DFT results

Task: estimate the r2SCAN result for Y$_3$AuZn$_2$Al$_3$ (space group P$\bar{6}$2m).
Answer: calculated band gap 0.00 eV